DFT results

* Mn5Ge (P-1): r2SCAN modulus of elasticity in shear 42 GPa, Young modulus 105 GPa
* ZnAu3Ba3 (C2/m): r2SCAN modulus of elasticity in shear 12.4 GPa, Young modulus 33.2 GPa, Poisson ratio (ν) 0.34, density ρ 8.07 g/cm³, bulk modulus 33.6 GPa, Ranganathan–Ostoja-Starzewski anisotropy index 0.27